First-principles data

compound & space group & method & result \\
\hline
TiRhGa & #194 & r²SCAN+rVV10 & unit cell volume (6 atoms) 86.40 Å³; volume per atom 14.40 Å³ \\
Ti$_{2}$TaWC$_{4}$ & #194 & r2SCAN meta-GGA & unit cell volume 165.9 Å³; number of formula units Z 2 \\